First-principles data

We ran r²SCAN on Cu3Er3Sb4 (I-43d) and found that its phonon cutoff frequency is 214 cm^-1, its average phonon frequency is 125 cm^-1, its Debye temperature θD from the average phonon frequency is 240 K, its width of the widest forbidden frequency range between phonon bands is 8 cm^-1, its zero-point vibrational energy (ZPVE) is 23.3 meV atom⁻¹ and its constant-volume specific heat capacity at 298 K is 0.204 J g⁻¹ K⁻¹.